We ran r2SCAN+rVV10 on trigonal RbPmMgBr₆ (P-31c, #163) (remark: 4f levels left out) and found that its calculated minimum direct band gap is 4.67 eV.